First-principles data

Calculations on Ga<sub>3</sub>PSb<sub>2</sub> (space group Imm2, orthorhombic) with DFT-PBEsol (remark: doubtful: the gap is so narrow that the bands may be crossed or inverted) yield a calculated smallest direct gap of 0.128 eV.

With DFT-r2SCAN, we obtain for HfCoSi (space group Pnma, orthorhombic) a largest atomic moment of 0.80 μB, a magnetisation of 0.22 T, a size of the spin polarisation at Fermi level of 16 % and a lead of parallel spins over the best other order of 17 meV per magnetic atom.

With DFT-r2SCAN, we obtain for chalcopyrite magnesium silicon arsenide (space group I-42d, tetragonal) an electronic permittivity of 8.68.

With DFT-r2SCAN, we obtain for CaYMn<sub>2</sub>Si<sub>2</sub> (space group P4mm, tetragonal) a largest atomic moment of 3.63 μB, a magnetisation of 0.00 T, a size of the spin polarisation at Fermi level of 0.0 % and a lead of parallel spins over the best other order of -214 meV per magnetic atom.

With revPBE, we obtain for WMoC (space group P3m1) an energy of formation of -0.1 eV/atom.

Calculations on SrSi2S5 (space group I-42d) with DFT-r2SCAN yield a calculated least direct gap of 3.19 eV.

Calculations on potassium lutetium tetrafluoride (space group P4/mmm, tetragonal) with DFT-HSE06 yield a calculated band gap of 8.4 eV.

With DFT-PBE, we obtain for 2H-SiGe (biaxial ε<sub>∥</sub> = +3.6%, (0001) plane) an energy relative to the unstrained cell of 30.67 meV/atom and a mean in-plane stress, positive in tension of 5.620 GPa.

With r²SCAN+rVV10, we obtain for KAuPo<sub>2</sub> (space group P4/mbm, tetragonal) a volume of 34 Å³/atom.

Calculations on SiOS (space group I2<sub>1</sub>2<sub>1</sub>2<sub>1</sub>, orthorhombic) with HSE06, on the structure from r²SCAN yield an electronic permittivity in HSE06 of 3.31.

Calculations on USbN (space group P4/nmm, tetragonal) with r²SCAN+rVV10 yield a density of 9.81 g/cm³, an energy above competing phases of 65 meV/atom, a cohesive energy of 5.71 eV/atom and a states at Fermi level of 0.20 per eV per atom.

Calculations on LiSrIr (space group Pnma, orthorhombic) with DFT-r2SCAN yield a volume of 21 Å³/atom.

Calculations on Nb<sub>6</sub>GaTe (space group Pm-3, cubic) with DFT-PBEsol yield a calculated band gap of 0.0 eV.

Calculations on LaNiAsH (space group P3m1) with DFT-r2SCAN yield an energy of formation of -1.0 eV/atom.

With DFT-PBE, we obtain for ScInN<sub>2</sub> (space group R-3m, rhombohedral) an elastic constant C13 of 88.09 GPa, an elastic constant C33 of 338.1 GPa, an elastic constant C44 of 76.02 GPa, a Poisson's ratio (Hill average) of 0.264, a longitudinal speed of sound in a polycrystal of 7.030 km/s and a transverse speed of sound in a polycrystal of 3.980 km/s.

With r²SCAN+U+rVV10, we obtain for NiCo(OH)<sub>6</sub> (space group P1, triclinic) a net moment of 0.0 μB/atom.